First-principles data

N12 gives Ti2AlRh [P4/mmm] a bulk modulus of 138 GPa.